Computed values

When Sc6O2N [R-3] is calculated with r²SCAN, the net magnetic moment is 0.00 μB per formula unit. When LuIr4B4 [P42/nmc] is calculated with r²SCAN, the net magnetic moment is 0.00 μB per formula unit. We ran HSE on tetragonal NaHf₂N₃ [I4/mmm, tetragonal] and found that its net magnetic moment is 0.00 μB per formula unit. When orthorhombic Cr₂MoO₆ [Pbcn, orthorhombic] is calculated with r2SCAN+U (remark: the magnetic order is undecided), the net magnetic moment is 6.00 μB per formula unit. When cubic WNi₃ [Pm-3m, cubic] is calculated with r2SCAN+SOC (remark: another spin order may be lower), the net magnetic moment is 1.85 μB per formula unit. When monoclinic Cs₂ScPaTe₄ [P2/m, monoclinic] is calculated with r2SCAN+rVV10, the net magnetic moment is 0.00 μB per formula unit. We ran PBE0 on triclinic Y₇AlGeSi₇O₂₈ [P1, triclinic] and found that its net magnetic moment is 0.00 μB per formula unit. We ran r²SCAN on Cs2KWO3F3 [R3m] and found that its net magnetic moment is 0.00 μB per formula unit. We ran LDA on rhombohedral TiBiFe₂O₆ [R3, rhombohedral] and found that its net magnetic moment is 0.15 μB per formula unit. When tetragonal Co₃Ag₂Cu₂ [I4mm, tetragonal] is calculated with r²SCAN (remark: another spin order may be lower), the net magnetic moment is 5.33 μB per formula unit. When tetragonal KNaGa₂O₄ [I-4, tetragonal] is calculated with HSE, the net magnetic moment is 0.00 μB per formula unit. When monoclinic ZnIn₂SeS₃ [P2/m, monoclinic] is calculated with r²SCAN, the net magnetic moment is 0.00 μB per formula unit. When hexagonal Cs₂CaBi₃ [P6₃/mmc, hexagonal] is calculated with GGA-PBE, the net magnetic moment is 0.00 μB per formula unit. We ran r²SCAN on tetragonal Ti₃TaN₄ [I4/mmm, tetragonal] and found that its net magnetic moment is 0.00 μB per formula unit. We ran HSE on orthorhombic LiFeSe₂ [Pna2₁, orthorhombic] and found that its net magnetic moment is 0.00 μB per formula unit. When CrCu3 [Pm-3m] is calculated with r2SCAN+SOC (remark: not the ground state), the net magnetic moment is 4.37 μB per formula unit. We ran LDA on orthorhombic FeCo₄Cu₃ [Pmmm, orthorhombic] (remark: another spin order may be lower) and found that its net magnetic moment is 8.94 μB per formula unit. When tetragonal CrFe₂PtN [P4/mmm, tetragonal] is calculated with r²SCAN, the net magnetic moment is 3.17 μB per formula unit. We ran r²SCAN on monoclinic BiSc₇In₈Se₁₆ [C2/m, monoclinic] and found that its net magnetic moment is 0.00 μB per formula unit. We ran r2SCAN+U on rhombohedral CrMoO₃F₃ [R3, rhombohedral] and found that its net magnetic moment is 0.00 μB per formula unit. We ran r²SCAN on Tb7MnBr12 [R-3] (remark: 4f moments left out) and found that its net magnetic moment is 0.00 μB per formula unit. We ran rev-vdW-DF2 on LiZr3Te6 [P-3m1] and found that its net magnetic moment is 0.00 μB per formula unit. We ran HSE on tetragonal C3A [I4/mmm, tetragonal] and found that its net magnetic moment is 0.00 μB per formula unit. When Fe4Rh3 [R-3m] is calculated with r²SCAN, the net magnetic moment is 15.3 μB per formula unit. When orthorhombic Ta₂MoBAs [Cmcm, orthorhombic] is calculated with r2SCAN+rVV10, the net magnetic moment is 0.00 μB per formula unit. When rhombohedral Zr₃Ti₂Mn₃ [R-3m, rhombohedral] is calculated with r²SCAN, the net magnetic moment is 0.90 μB per formula unit. We ran MGGAC on rhombohedral MoPF₆ [R-3, rhombohedral] (remark: another spin order may be lower) and found that its net magnetic moment is 3.00 μB per formula unit. We ran TPSS on Li5IrO4 [C2/m] (remark: other calculations of this phase find no net moment) and found that its net magnetic moment is 2.00 μB per formula unit. When tetragonal FePtNi₆ [P4/mmm, tetragonal] is calculated with optB88-vdW, the net magnetic moment is 6.79 μB per formula unit. When Ca2IrNiO6 [I4/m] is calculated with r²SCAN (remark: doubtful: the cell isn't fully relaxed; another spin order may be lower), the net magnetic moment is 4.97 μB per formula unit. We ran r2SCAN+rVV10 on rhombohedral GaAl₃Te₅ [R32, rhombohedral] and found that its net magnetic moment is 0.00 μB per formula unit. We ran r²SCAN on KYS2 [I41/amd] and found that its net magnetic moment is 0.00 μB per formula unit.